PBEsol run on tetragonal Au2SnY (I4/mmm) finished: total EPC strength λ = 0.620, electron mean free path λ (300 K) = 6.789 nm
r2SCAN run on cubic InLi2Ru (F-43m) finished: total EPC strength λ = 0.270, electron mean free path λ (300 K) = 9.168 nm